CsIO$_3$ (cesium iodate) (space group R3m)
functional: DFT-PBEsol
unit cell volume (hexagonal axes, Z = 3): 294.1 Å³

ZrTiSi$_2$O$_8$ (space group Pm)
functional: DFT-PBEsol
unit cell volume: 226.0 Å³
number of formula units Z: 1
volume per atom: 18.84 Å³

AlN (aluminum nitride)
functional: revPBE
unit cell volume (Z = 2): 43.05 Å³

barium rhodium phosphide Ba$_4$RhP (space group P$\bar{1}$)
functional: DFT-PBEsol
unit cell volume (Z = 1): 271.5 Å³
volume per atom: 45.24 Å³

Cd$_2$Zn$_3$S$_3$Te$_2$ (space group R3m)
functional: DFT-PBEsol
unit cell volume (hexagonal axes): 741.2 Å³
number of formula units Z: 3
volume per atom: 24.71 Å³

cobalt platinum selenide Co$_2$PtSe$_6$ (space group C2/m)
functional: r²SCAN+rVV10
unit cell volume: 355.7 Å³
number of formula units Z: 2
volume per atom: 19.76 Å³

Al (aluminum)
functional: r²SCAN+rVV10
unit cell volume: 63.44 Å³
number of atoms in the cell: 4

Ga$_3$Te$_2$S (space group C2/m)
functional: PBE+D3(BJ)
unit cell volume (Z = 4): 660.6 Å³

Mg$_2$BiAsO$_6$ (space group Cmcm)
functional: SevenNet-l3i5 (machine-learned potential)
unit cell volume: 546.9 Å³
number of formula units Z: 4

Hf(CN$_2$)$_2$ (hafnium carbodiimide) (space group P2$_1$/c)
functional: DFT-r2SCAN
unit cell volume (42 atoms): 698.0 Å³
volume per atom: 16.62 Å³

Sr-Au-Sn-Bi compound Sr$_2$Au$_4$Sn$_3$Bi (space group P$\bar{4}$m2)
functional: DFT-r2SCAN
unit cell volume: 259.6 Å³
number of formula units Z: 1

HfMo2Mn (space group R-3m)
functional: DFT-r2SCAN
unit cell volume (hexagonal axes): 1198 Å³
number of formula units Z: 18

Hf-Zr-Ta-Ti compound Hf$_2$ZrTaTi$_8$ (space group C2/m)
functional: DFT-HSE06
unit cell volume (Z = 2): 447.0 Å³

lanthanum scandium telluride LaSc$_3$Te$_6$ (space group Cmc2$_1$)
functional: DFT-HSE06
unit cell volume (Z = 4): 1358 Å³

gallium titanium tin nitride Ga$_3$TiSn$_2$N$_2$ (space group P3m1)
functional: DFT-r2SCAN
unit cell volume: 162.8 Å³
number of formula units Z: 1

CsBr$_2$F (space group P4/nmm)
functional: r²SCAN+rVV10
unit cell volume (8 atoms): 257.3 Å³

magnesium iron aluminum oxide MgFeAlO$_4$ (space group Imma)
functional: r²SCAN+U
unit cell volume: 277.2 Å³
number of formula units Z: 4

HfS$_2$ (hafnium disulfide) (space group P6$_3$mc)
functional: rev-vdW-DF2
unit cell volume (6 atoms): 133.4 Å³

Co-Cu compound Co$_3$Cu$_7$ (space group C2/m)
functional: PET-OMat-S (machine-learned potential)
unit cell volume: 231.7 Å³
number of formula units Z: 2

beryllium zinc telluride BeZn$_2$Te$_3$ (space group Imm2)
functional: DFT-HSE06
unit cell volume (12 atoms): 319.4 Å³
volume per atom: 26.62 Å³

Au-Zn-Al compound AuZn$_2$Al$_6$ (space group P$\bar{6}$2m)
functional: OFR2
unit cell volume: 146.4 Å³
number of formula units Z: 1
volume per atom: 16.27 Å³

ordered NbGa$_{0.5}$Al$_{1.5}$ (space group R$\bar{3}$m)
functional: PET-MAD-S 1.6 (machine-learned potential)
unit cell volume (hexagonal axes): 278.7 Å³
number of atoms in the cell: 18

Cd3Mg2Te5 (space group Imm2)
functional: DFT-r2SCAN
unit cell volume: 693.1 Å³
number of atoms in the cell: 20

V$_4$C$_2$N (space group P2/c)
functional: DFT-r2SCAN
unit cell volume (Z = 2): 138.0 Å³

thallium titanium oxide Tl$_2$TiO$_3$ (space group C2/c)
functional: r²SCAN+U
unit cell volume: 884.2 Å³
number of atoms in the cell: 48
volume per atom: 18.42 Å³

La-Fe-Zn compound LaFe$_4$Zn$_8$ (space group I4/mmm)
functional: DFT-r2SCAN
unit cell volume: 394.2 Å³
number of atoms in the cell: 26
volume per atom: 15.16 Å³

Cd4S3Se (space group P3m1)
functional: RPBE
unit cell volume (8 atoms): 224.4 Å³

Ti-Mn-Al compound Ti$_4$Mn$_5$Al (space group P4/m)
functional: DFT-r2SCAN
unit cell volume (Z = 1): 145.3 Å³

Ni-Cu compound NiCu$_2$ (space group I4/mmm)
functional: DFT-PBEsol
unit cell volume: 65.61 Å³
number of formula units Z: 2
volume per atom: 10.93 Å³

DyMn6Al6 (space group Imm2)
functional: DFT-r2SCAN
unit cell volume: 404.8 Å³
number of atoms in the cell: 26

CoPdBr4 (space group C2/c)
functional: r²SCAN+U+rVV10
unit cell volume (24 atoms): 624.0 Å³

LiVF$_5$·H$_2$O (space group C2)
functional: r²SCAN+U
unit cell volume: 454.8 Å³
number of atoms in the cell: 40